Simulation summary

HfZrRh2Sb2 [Pm]
functional: DFT-r2SCAN
energy above the convex hull: 0.0 meV/atom
cohesion energy: 5.77 eV atom⁻¹
ρ_calc: 9.64 g/cm^3
formation enthalpy with spin-orbit coupling: -1.094 eV atom⁻¹

TlCu2RuCl8 [P-1, no. 2]
functional: r2SCAN+U+rVV10
energy above the convex hull: 47 meV/atom
ρ_calc: 4.15 g/cm^3
formation enthalpy with spin-orbit coupling: -0.776 eV atom⁻¹